Simulation summary

[r²SCAN] Hf2TiNi4Ge4 (space group Immm): 5d-projected local density of states at the Fermi level per eV per hafnium atom = 0.25, 3d-projected local density of states at the Fermi level per eV per titanium atom = 0.40, 3d-projected local density of states at the Fermi level per eV per nickel atom = 0.36, 4s-projected local density of states at the Fermi level per eV per germanium atom = 0.014, 4p-projected local density of states at the Fermi level per eV per germanium atom = 0.13
[r²SCAN] TlSrGaF6 (space group P312): valence-band separation E_v1 − E_v2 = 1.43 eV
[r2SCAN+rVV10] Mn3AlAs3 (space group Cm): volume = 18.6 A^3/atom
[r²SCAN] Bi2GeO5 (space group Pnma): energy above the convex hull = 52 meV/atom, atomization energy per atom = 4.32 eV atom⁻¹, density ρ = 7.89 g/cm³, energy of formation including the spin-orbit interaction = -1.367 eV atom⁻¹
[r²SCAN] ordered Cd0.25Zn0.75Se (space group P-43m): Cd 4d electron count per atom (filled states) = 10, occupied Cd 4d band center relative to the valence band maximum = -7.91 eV, Zn 3d electron count per atom (filled states) = 10, occupied Zn 3d band center relative to the valence band maximum = -6.36 eV, Se 4p electron count per atom (filled states) = 5.2, occupied Se 4p band center relative to the valence band maximum = -2.33 eV
[r²SCAN] TiCuAu (space group I4mm): stiffness coefficient c11 = 172 GPa, stiffness coefficient c12 = 171 GPa, stiffness coefficient c13 = 120 GPa, stiffness coefficient c33 = 266 GPa, stiffness coefficient c44 = 80.4 GPa, stiffness coefficient c66 = 121 GPa
[r²SCAN] La3Mg2Pd3 (space group P63/mcm): shortest La–Pd distance = 2.85 Å, smallest magnesium–magnesium separation d_min = 3.00 Å
[r2SCAN+rVV10] ordered La2AsTe0.5S0.5 (space group Imma): worst-axis ρ_0λ = 26.9 ×10⁻¹⁶ Ω m²
[HSE06] BiCuMo2O8 (space group P1): calculated minimum direct band gap = 1.99 eV, calculated E_gap with SO coupling = 1.66 eV, calculated minimum vertical band gap in the presence of SOC = 1.67 eV
[HSE12s] SrZn2InGa(100) surface (space group I4mm), 8.8 Å film (remark: doubtful: it includes the strain energy of another functional's geometry): surface energy = 0.84 J/m²
[LDA] ZrReSi (space group P-62m): volume = 15.6 A^3/atom
[r2SCAN+rVV10] La3MgO (space group Cmmm): shortest La–O distance = 2.51 Å, smallest magnesium–magnesium separation d_min = 3.51 Å
[r²SCAN] Hf5P6 (space group C2/m): rigidity modulus = 80.5 GPa, Young's modulus (Y) = 196 GPa, Poisson's ratio = 0.21, density ρ = 8.47 g/cm³, hydrostatic bulk modulus = 114 GPa, universal anisotropy factor A_U = 0.62
[r²SCAN] Ca2IrAg (space group P4/mmm): DOS(E_F) = 0.27 per eV per atom
[r2SCAN+rVV10] 70Al2O3–24Nb2O5–6La2O3 glass (mol%) (remark: a learned potential made the glass): ε_∞ = 3.42, static relative permittivity = 12.4
[r²SCAN] Y2GeO5 (space group C2/c): mean on-site interatomic force constant (IFC) for Y = 232 N/m, mean on-site interatomic force constant (IFC) for Ge = 612 N/m, mean on-site interatomic force constant (IFC) for O = 226 N/m
[r²SCAN] Rb2SeF6 (space group P-3m1): volume = 16.5 A^3/atom
[r²SCAN] LaGaOSe2(100) surface (space group Pca21), terminated by a half layer of O, with Ga beneath, from the bulk band edges: surface ionization potential = 5.87 eV
[r²SCAN] Ni12CuGe3 (space group P4/mmm): 3d-projected local density of states at the Fermi level per eV per nickel atom = 0.87, 3d-projected local density of states at the Fermi level per eV per copper atom = 0.40, 4s-projected local density of states at the Fermi level per eV per germanium atom = 0.072, 4p-projected local density of states at the Fermi level per eV per germanium atom = 0.15
[r²SCAN] Mn2NiCuSb2 (space group R3m): shortest Mn–Ni distance = 2.52 Å, shortest Ni–Sb distance = 2.56 Å, shortest Mn–Cu distance = 2.61 Å
[r2SCAN+rVV10 with HSE06 band edges] Mg2HgSe3 (space group Cc), mercury-on-magnesium antisite defect (Hg_Mg), site 4a at 0 0.08 0, in the growth that favours it most: ΔH_f (E_F = E_VBM + E_g/2) = 0.05 eV
[r2SCAN+rVV10] BeTe(100) on top of AlAs(100), coincidence cell 2: closest atomic contact across the interface = 2.24 Å
[r²SCAN] MnFeAl4N6 (space group R3m): net spin moment = 0.00 Bohr magnetons per atom
[r²SCAN] InAsO4 (space group Pnma), at 300 K: force from third-order IFCs as % of that from second-order IFCs at classical thermal displacements = 15, Γ_4ph as a percentage of Γ_total for heat-carrying phonons = 8, percent of lattice heat conduction due to interband phonon tunneling = 7
[r²SCAN] α-AgF2 (space group Pbca): average Bader volume of Ag = 15.4 Å3, average Bader volume of F = 13.2 Å3
[r2SCAN shifted to the HSE06 gap] CaCuO2 (space group C2/m): direct optical absorption onset E_onset at 1 μm⁻¹ = 3.94 eV, calculated absorption edge offset above E_g = 0.37 eV, direct optical absorption onset E_onset at 10 μm⁻¹ = 3.94 eV, linear absorption coefficient (direct transitions, 589 nm) = 0.00 per μm, ideal solar conversion efficiency of a 0.5 micron thick PV cell without phonon-assisted absorption = 0.0 %
[r2SCAN+rVV10] Ge34As32Te34 glass (remark: a learned potential made the glass): density ρ = 5.196 g/cm³, Young's modulus (Y) = 27.966 GPa, mean number of nearest neighbours = 3.000, bond length (mean) = 2.574 Å, per-atom formation energy = 0.083 eV atom⁻¹
[r²SCAN] In2Se2S (space group I41md): formation energy from the elements = -0.66 eV atom⁻¹
[r²SCAN] BaMg2V2O8 (space group I41/acd): B_0 = 93 GPa
[r2SCAN+rVV10] ZrRu(110) on top of Si2N2O(010) (remark: this method failed a lab check: work of separation): work of separation W_sep = 3.05 J/m²
[r²SCAN] CaCu(SeO3)2 (space group C2/c): square root of the per-axis mean-square displacement (MSD) of Ca at 298 K = 0.104 Å, square root of the per-axis mean-square displacement (MSD) of Cu at 298 K = 0.100 Å, square root of the per-axis mean-square displacement (MSD) of Se at 298 K = 0.096 Å, square root of the per-axis mean-square displacement (MSD) of O at 298 K = 0.116 Å
[revTPSS] YSc2InN4 (space group Pmm2) (remark: doubtful: it includes the strain energy of another functional's geometry): formation energy from the elements = -1.36 eV atom⁻¹